Computed values

According to DFT-r2SCAN, CuIrS2 (P2/m) has an E$_{coh}$ (SOC) of 4.38 eV per atom.
According to DFT-r2SCAN, Zn2MnWN4 (I-42m) has an E$_{coh}$ (SOC) of 4.58 eV per atom.
At the DFT-r2SCAN level, TiRuIrAl (F-43m) shows an E$_{coh}$ (SOC) of 6.26 eV per atom.
At the r2SCAN+rVV10 level, Rb$_3$La$_3$HfS$_8$ (rubidium lanthanum hafnium sulfide) (R$\bar{3}$m, no. 166) shows an E$_{coh}$ (SOC) of 5.15 eV per atom.